Calculated properties

A (010) slab of wurtz-stannite Cu2MgSiSe4 (terminated by 2 Se over 2 Cu) was studied in r²SCAN, where its theoretical energy gap at the surface equals 1.34 eV. Within HSE06+SOC, holes in NaNbSe2 (P63/mmc) is found to have a thermoelectric power (TEP) at 600 K with doping of 1e+18 per cubic centimetre of 595 uV/K, a thermoelectric power (TEP) at 600 K with doping of 1e+19 per cubic centimetre of 398 uV/K, a thermoelectric power (TEP) at 600 K with doping of 1e+20 per cubic centimetre of 214 uV/K and a thermoelectric power (TEP) at 600 K with doping of 1e+21 per cubic centimetre of 74 uV/K.